DFT results

At the HSE06 level, tetragonal Ba₂MnTaO₆ [No. 139] shows a sizes of the largest moments within atomic spheres (Mn) of 3.33 μB.
At the HSE06 level, cubic Tl₆MnCl₈ [No. 225] shows a sizes of the largest moments within atomic spheres (Mn) of 4.53 μB.
According to HSE06, népouite (1:1 nickel phyllosilicate) [No. 157] has a sizes of the largest moments within atomic spheres (Ni) of 1.72 μB.
According to HSE06, C2H20CuLi2N6O22P6 [P-1] has a sizes of the largest moments within atomic spheres (Cu) of 0.81 μB.
At the HSE06 level, rhombohedral PbFeIn₂O₆ [No. 146] shows a sizes of the largest moments within atomic spheres (Fe) of 4.00 μB and a sizes of the largest moments within atomic spheres (Pb) of 0.12 μB.
According to HSE06, monoclinic ThB₁₂H₁₂ [No. 9] has a sizes of the largest moments within atomic spheres (Th) of 0.47 μB.
According to HSE06, FeNbO4 [C2/m] has a sizes of the largest moments within atomic spheres (Fe) of 3.98 μB.
At the HSE06 level, tetragonal CaMg₆NiO₈ [No. 123] shows a sizes of the largest moments within atomic spheres (Ni) of 1.69 μB.
At the HSE06 level, monoclinic Sr₂CrMoO₆ [No. 14] shows a sizes of the largest moments within atomic spheres (Cr) of 2.35 μB and a sizes of the largest moments within atomic spheres (Mo) of 0.48 μB.
According to HSE06, NaNi4(CO3)3(OH)3·3H2O [P63] has a sizes of the largest moments within atomic spheres (Ni) of 1.72 μB.
According to HSE06, cubic YAg₃Ni₄O₁₂ [No. 204] has a sizes of the largest moments within atomic spheres (Ni) of 1.17 μB.
According to HSE06, RbLiUBr5 [C2/c] has a sizes of the largest moments within atomic spheres (U) of 2.79 μB.
According to HSE06, monoclinic Li₂Ni₃(P₂O₇)₂ [No. 14] has a sizes of the largest moments within atomic spheres (Ni) of 1.75 μB.
At the HSE06 level, monoclinic Na₃Zn₂PtO₆ [No. 12] shows a sizes of the largest moments within atomic spheres (Pt) of 0.34 μB and a sizes of the largest moments within atomic spheres (O) of 0.11 μB.
At the HSE06 level, triclinic Au(O₂)F₄ [No. 2] shows a sizes of the largest moments within atomic spheres (O) of 0.30 μB.
At the HSE06 level, monoclinic Rb₂PaCl₄F₂ [No. 12] shows a sizes of the largest moments within atomic spheres (Pa) of 0.76 μB.